Simulation summary

r2SCAN+rVV10 predicts that Sr5C4S (Cm) has an energy above hull of 73 meV/atom, a cohesive energy of 4.92 eV/atom, a states at Fermi level of 0.28 per eV per atom, an unenhanced Sommerfeld coefficient of 6.5 mJ/(mol K²) and a density of 3.11 g/cm³.
r²SCAN predicts that Ca3Rh4Ge4 (I-43m, #217) has an energy above hull of 19 meV/atom, a cohesive energy of 4.79 eV/atom, a states at Fermi level of 0.38 per eV per atom, an unenhanced Sommerfeld coefficient of 10.0 mJ/(mol K²) and a density of 6.32 g/cm³.